r2SCAN+rVV10 predicts that brucite Mg(OH)2 (space group P-3m1) has a volume of the conventional unit cell (Z = 1) of 39.25 Å³ and a volume per atom of 7.850 Å³.

GGA-PBE predicts that orthorhombic Au3NiCo9Sm (space group Fmm2) has a volume of the conventional unit cell (Z = 8) of 1599 Å³ and a volume per atom of 14.28 Å³.